Calculated properties

crystal  symmetry  theory  result
As1 Ni1 O3  R-3  r2SCAN+U  unit-cell volume (hexagonal axes) 621.6 Å³; number of atoms in the cell 60
C3H5Cl5NNb  Pna21  rVV10  cell volume V (60 atoms) 1012 Å³
Hf3PAs  Cmcm  r2SCAN meta-GGA  conventional cell volume 388.2 Å³; number of atoms in the cell 20; volume per atom 19.41 Å³
Al1 Ge2 Mn2 Si1 Sm2  Amm2  r2SCAN meta-GGA  unit-cell volume (Z = 2) 312.5 Å³
Co5Ge  Cmmm  r2SCAN meta-GGA  unit cell volume 136.0 Å³; number of formula units Z 2
Al2 Co1 Pt1  P21  HSE06 hybrid DFT  unit cell volume (8 atoms) 109.2 Å³
Co6 Fe1 Mn1  Cmmm  PET-OMat-S (machine-learned potential)  unit cell volume 165.1 Å³; number of formula units Z 2
Ge4 Mo1 W1  Cmmm  MACE-MPA-0 (machine-learned potential)  cell volume (12 atoms) 187.0 Å³
Co2 Fe1 Mn1  Fm-3m  r2SCAN meta-GGA  unit-cell volume 184.0 Å³; number of formula units Z 4
SrCaFeNbO6  C2/c  r2SCAN meta-GGA  volume of the conventional unit cell 969.6 Å³; number of atoms in the cell 80
cubic caesium tin iodide  -  DFT (PBEsol)  volume of the conventional unit cell (5 atoms) 233.9 Å³
orthorhombic barium metatitanate  -  MACE-MPA-0 (machine-learned potential)  cell volume V 134.9 Å³; number of atoms in the cell 10; volume per atom 13.49 Å³
Hf1 In1 Zr1  P4/nmm  BEEF-vdW  cell volume (6 atoms) 141.1 Å³
Ba3 Ho2 P4 S16  Pbcn  revPBE  unit cell volume 2719 Å³; number of atoms in the cell 100; volume per atom 27.19 Å³
In8 S2 Se5 Te1  Pm  rVV10  unit-cell volume 490.3 Å³; number of formula units Z 1
Pb1 Se2 Zn1  P3m1  PET-MAD-S 1.6+D3(BJ) (machine-learned potential)  unit cell volume (4 atoms) 117.8 Å³